fluorite-type purple gold, Ga(Au), 12.5% Ga by rev-vdW-DF2 -> D(E) averaged from about 0.4 eV below to about 0.4 eV above E_F 0.260 states/eV per atom
BiCd₂O₂(AsO₄) [Cmc2₁] by phonons at Γ and the response to a field (r²SCAN) -> static permittivity entered in the AMSET transport calculation 14.9, effective phonon energy for polar optical scattering 40 meV
Sr2NiPd3As4 [P-4m2] by DFT (r2SCAN) -> PDOS(E_F) of strontium 4d orbitals per eV per atom of Sr 0.35, PDOS(E_F) of nickel 3d orbitals per eV per atom of Ni 1.07, PDOS(E_F) of palladium 4d orbitals per eV per atom of Pd 0.34, PDOS(E_F) of arsenic 4s orbitals per eV per atom of As 0.048, PDOS(E_F) of arsenic 4p orbitals per eV per atom of As 0.51
Mg₃MoN₄ [C2/m], holes by r²SCAN + spin-orbit coupling -> thermopower at 600 K for a doping level of 1e+18 cm⁻³ 595 μV K⁻¹, thermopower at 600 K for a doping level of 1e+19 cm⁻³ 398 μV K⁻¹, thermopower at 600 K for a doping level of 1e+20 cm⁻³ 209 μV K⁻¹, thermopower at 600 K for a doping level of 1e+21 cm⁻³ 74 μV K⁻¹
LaPdGaAl₂ [Imm2] by DFT (r2SCAN) -> real part of the dielectric constant at a wavelength of 633 nm -7.3, ε_2 at 633 nm 19
C₅H₁₀N₂O₈Zn [P-1] by r²SCAN+rVV10 -> hole effective mass at 28° from the normal to the bc plane 11 m₀, hole effective mass at 12° from [111] 17 m₀, hole effective mass at 12° from [01−1] 50 m₀
La₃Y₂Si₂O₁₂ [C2/m] by SevenNet-0 (machine-learned potential) -> cell volume per atom 14 Å³/atom
Ir(111) on LaInO3(100) (orthorhombic perovskite structure) by r²SCAN+rVV10 (remark: this method failed a lab check: a work of adhesion's change between two substrates) -> ideal work of separation 1.75 J m-2, work of adhesion (capped at twice the metal surface energy) 1.75 J m-2, θ_c 113 °
BaMo₃O₁₀ (barium trimolybdate) [P2₁/c], conduction electrons by HSE06 + spin-orbit coupling -> thermopower at 600 K for a doping level of 1e+18 cm⁻³ -697 μV K⁻¹, thermopower at 600 K for a doping level of 1e+19 cm⁻³ -499 μV K⁻¹, thermopower at 600 K for a doping level of 1e+20 cm⁻³ -301 μV K⁻¹, thermopower at 600 K for a doping level of 1e+21 cm⁻³ -105 μV K⁻¹
ordered SiSe₁.₅S₀.₅ [Cm] by r²SCAN+rVV10 shifted to the HSE06 gap -> refractive index extrapolated to infinite wavelength 2.22, electronic dielectric constant 4.95, refractive index at 589 nm 2.31, Δn (long-wavelength limit) 0.263, birefringence at 589 nm 0.293, Abbe value 19
Mg₂Cu₆P₅ [I4/mmm] by DFT (r2SCAN) -> ρλ along the worst axis 32.0 ×10⁻¹⁶ Ω m²
KAlTe₂ [I4/mcm] by r²SCAN+rVV10 -> compression modulus 24 GPa